First-principles data

r²SCAN+rVV10 gives 1T-ZrTe2 (P-3m1) a unit cell volume (Z = 1) of 92.73 Å³.
r2SCAN gives hexagonal Ge6Mn6Nd (P6/mmm) a unit cell volume (13 atoms) of 194.1 Å³.
GAM predicts that tetragonal H4NiRb2 (I4/mmm) has a unit cell volume (Z = 2) of 294.0 Å³.
HISS gives La6Al2O (Fm-3m) a unit cell volume (Z = 4) of 1060 Å³.
r2SCAN gives orthorhombic AsGa2In2P3 (Pmm2) a unit cell volume of 188.2 Å³ and a number of formula units Z of 1.
r²SCAN+rVV10 gives CsSnTaS5 (P-1) a unit cell volume (16 atoms) of 440.6 Å³.
r²SCAN+U+rVV10 gives orthorhombic CrO2Sr (Cmcm) a unit cell volume of 231.5 Å³, a number of atoms in the cell of 16 and a volume per atom of 14.47 Å³.
PET-OMat-S (machine-learned potential) predicts that monoclinic In2La2MgZn (C2/m) has a unit cell volume of 334.2 Å³ and a number of atoms in the cell of 12.